Calculated properties

tetragonal digallium pentatelluride (Ga2Te5) [#87], (1 1 0) surface, terminated by half a plane of Te, with Te and Te beneath
functional: r2SCAN+rVV10
occupied surface-state energy relative to the VBM: 0.14 eV
isotropic part of the surface stress tensor (positive for tension): 0.0 N/m

triclinic C30H28Co2N6O10 [#2], (0 0 1) surface, N-terminated, with 2 H beneath
functional: r2SCAN+rVV10
occupied surface-state energy relative to the VBM: 0.11 eV
depth of empty surface states below the conduction band minimum: 0.11 eV
isotropic part of the surface stress tensor (positive for tension): 0.5 N/m

orthorhombic K3LiSi4 [#62], (0 1 0) surface, terminated by half a plane of Li, with K beneath
functional: r2SCAN meta-GGA
occupied surface-state energy relative to the VBM: 0.13 eV
depth of empty surface states below the conduction band minimum: 0.38 eV
isotropic part of the surface stress tensor (positive for tension): 0.4 N/m

chalcopyrite As2MgSn [#122], (0 0 1) surface, terminated by half a plane of As, with MgSn beneath
functional: r2SCAN+rVV10
occupied surface-state energy relative to the VBM: 0.23 eV
isotropic part of the surface stress tensor (positive for tension): 0.9 N/m

orthorhombic AlGaN2 [#26], (0 1 0) surface, GaN-terminated, with AlN beneath
functional: r2SCAN meta-GGA
occupied surface-state energy relative to the VBM: 0.24 eV
depth of empty surface states below the conduction band minimum: 0.52 eV
isotropic part of the surface stress tensor (positive for tension): -1.6 N/m

trigonal CaMn2P2 [#164], (10-10) surface, MnP-terminated, with Ca beneath
functional: r2SCAN meta-GGA
occupied surface-state energy relative to the VBM: 0.29 eV
isotropic part of the surface stress tensor (positive for tension): 0.9 N/m

Mg(OH)F [Pnma], (101) surface, ending in H over F
functional: r2SCAN meta-GGA
occupied surface-state energy relative to the VBM: 0.48 eV
depth of empty surface states below the conduction band minimum: 0.49 eV
isotropic part of the surface stress tensor (positive for tension): 0.2 N/m

C-type gadolinium oxide, (1 1 1) surface, terminated by 3 O, with 3 O and 3 O beneath
functional: r2SCAN meta-GGA
occupied surface-state energy relative to the VBM: 0.38 eV
depth of empty surface states below the conduction band minimum: 0.25 eV
isotropic part of the surface stress tensor (positive for tension): 0.6 N/m